Simulation summary

Within r2SCAN+U, BaLa$_{2}$TiO$_{5}$ in Immm is found to have a bulk modulus B of 128 GPa.
Within r2SCAN + spin-orbit coupling, HoTe$_{3}$ in Cmcm (remark: The undoped crystal's own electrons and holes change the coefficient by 10 μV/K or more up to 10²¹ per cm³ at 300 K, up to 10²¹ at 600 K and up to 10²¹ at 900 K, and the second set's often at heavier doping and lower temperature too. Those values, of which some even have their sign reversed, hang on the overlap, and on giving electrons and holes the same relaxation time. r2SCAN can close a real gap) is found to have an intrinsic σ/τ along c at room temperature of 1100 ×10¹⁸ per Ω m s, an intrinsic σ/τ along c at 600 K of 1100 ×10¹⁸ per Ω m s and an intrinsic σ/τ along c at 900 K of 1100 ×10¹⁸ per Ω m s.
Y$_{3}$Cu$_{4}$Sn$_{4}$ in Immm was studied in r2SCAN, where its density equals 7.31 g/cm3.
Within r2SCAN, LaAu$_{2}$Si$_{2}$ in I4/mmm is found to have an intensity reflection coefficient at 450 nm of 52 %, an intensity reflection coefficient at 550 nm of 53 %, an intensity reflection coefficient at 633 nm of 49 % and an intensity reflection coefficient at 650 nm of 49 %.
Within r2SCAN+rVV10, GaGeS in R$\bar{3}$m is found to have an average on-site force constant of Ga of 146 N/m, an average on-site force constant of Ge of 237 N/m and an average on-site force constant of S of 119 N/m.
RhPd2PtSn2 in Pmc21 was studied in r2SCAN, where its elastic constant C$_{11}$ equals 228 GPa, its elastic constant C$_{12}$ equals 153 GPa, its elastic constant C$_{13}$ equals 140 GPa, its elastic constant C$_{22}$ equals 258 GPa, its elastic constant C$_{23}$ equals 109 GPa and its elastic constant C$_{33}$ equals 188 GPa.
non-crystalline titanium lead oxide (Pb/(Ti+Pb) = 0.27) was studied in r2SCAN+rVV10 (remark: a learned potential made the glass), where its Born effective charge averaged over O atoms equals -2.66 e, its Born effective charge averaged over Pb atoms equals 3.39 e and its Born effective charge averaged over Ti atoms equals 5.05 e.
SrNbO3 in Imma was studied in r2SCAN, where its resistivity–mean free path product along the worst axis equals 14.9 ×10⁻¹⁶ Ω m².
Within TASK, LaHfSbO$_{6}$ in P312 is found to have an effective mass of electrons of 0.74 m0.
Within TASK, tungsten replacing molybdenum (8-fold site) in Nb$_{4}$Mo$_{3}$Ru$_{7}$ in P2/m (1-in-6 replacement) is found to have a near-Fermi-level density of states (DOS, window half-width ≈ 0.4 eV) of 0.564 states/eV per atom.
filled skutterudite EuRu$_{4}$Sb$_{12}$ was studied in r2SCAN, where its plasma energy ħω_p equals 1.66 eV, its Fermi velocity v$_{F}$ (rms) equals 2.12 ×10⁵ m/s, its product of resistivity and mean free path equals 44.1 ×10⁻¹⁶ Ω m² and its spin polarisation of the current equals 0.0 %.
Within r2SCAN, Mn$_{2}$GaCr$_{3}$S$_{8}$ in R$\bar{3}$m is found to have a hydrostatic pressure coefficient of the energy gap of -21.9 meV/GPa, a calculated band gap volume deformation potential of 1.92 eV, a calculated derivative of the smallest direct gap with respect to ln V of 1.92 eV, a logarithmic volume derivative of the magnetic moment of 0.31 and a hydrostatic bulk modulus of 87.7 GPa.
HfO$_{2}$(111) [P2$_{1}$/c] with an AgCu$_{2}$PS$_{4}$(010) [Pmn2$_{1}$] overlayer was studied in r2SCAN+rVV10, where its work of separation equals 0.65 J/m^2, its shortest distance across the interface equals 2.01 angstrom and its interfacial dipole shift equals 0.22 eV.
EuZn$_{2}$P$_{2}$ in P$\bar{3}$m1 was studied in RPBE, where its longitudinal sound speed c$_{l}$ equals 4.49 km s⁻¹, its transverse acoustic velocity equals 2.68 km s⁻¹ and its Debye temperature equals 321 K.
InSb(111)A [F$\bar{4}$3m] with a Mg$_{3}$Sb$_{2}$(0001) [P$\bar{3}$m1] overlayer was studied in r2SCAN+rVV10, where its work of separation equals 0.906 J/m^2 and its shortest distance across the interface equals 2.84 angstrom.
R-3c AlF3(01-12) on Pnnm RuP2(010) was studied in r2SCAN+rVV10 with HSE06 band edges, where its E$_{v}$(AlF$_{3}$) - E$_{v}$(RuP$_{2}$) equals -5.94 eV and its E$_{c}$(AlF$_{3}$) - E$_{c}$(RuP$_{2}$) equals 3.76 eV.
SrAg$_{5}$Te$_{4}$ in Immm was studied in r2SCAN+rVV10, where its bulk modulus B equals 44 GPa.
YAg$_{3}$ in I4/mmm was studied in r2SCAN, where its absorptive part of the interband relative permittivity at 0.5 eV equals 62, its absorptive part of the interband relative permittivity at 0.75 eV equals 44, its absorptive part of the interband relative permittivity at 1 eV equals 34, its absorptive part of the interband relative permittivity at 1.25 eV equals 15, its absorptive part of the interband relative permittivity at 1.5 eV equals 7.5 and its absorptive part of the interband relative permittivity at 2 eV equals 9.2.
ZnAl2O4 spinel in Fd-3m (+1.5% shear strain between [001] and [110]) was studied in HSE06, where its calculated band gap equals 5.89 eV.
Within r2SCAN + spin-orbit coupling, Hf6MnSb2 in P-62m is found to have a magnetocrystalline anisotropy constant of 2.49 MJ/m³ and a magnetic anisotropy energy (MAE) of 2.9 meV per magnetic atom.
Within mBEEF, a neutral vacancy on the bismuth sublattice in Ti$_{6}$InBi in Amm2 (32-site supercell) (remark: doubtful: the average over energy may be far from the value at the Fermi level itself, and can even change the other way) is found to have a near-Fermi-level density of states (DOS, window half-width ≈ 0.4 eV) of 1.278 states/eV per atom.
Within HSE06, AuInSb$_{2}$ in Pmm2 (remark: doubtful: it relaxed to a cell whose proportions differ from the given one's by over 8%) is found to have a lowest q = 0 optical phonon frequency ν$_{opt}$ (minus sign if imaginary) of -86.41 cm⁻¹.
Within r2SCAN, Sr3NF3 in Pm-3m (at 300 K) is found to have a phonon frequency below which 50% of the heat is carried for a grain size of 100 nm of 93 cm⁻¹ and a phonon frequency below which 90% of the heat is carried for a grain size of 100 nm of 318 cm⁻¹.
Within r2SCAN, KNa$_{2}$AuO$_{2}$ in Pnnm (temp. 300 K) is found to have a cubic anharmonic force as a percentage of the harmonic force at classical thermal displacements of 25, a four-phonon percentage of the total scattering rate of heat-carrying phonons of 9 and a percentage contribution of tunneling to thermal conductivity of 9.